DFT results

Q: What does DFT-r2SCAN give for Ca3SeO6 (P21/c)?
A: The modulus of rigidity is 72.0 GPa, the tensile modulus is 183 GPa, the ν is 0.27, the ρ is 4.06 g/cm³, the bulk modulus is 134 GPa and the universal anisotropy index A^U is 0.39.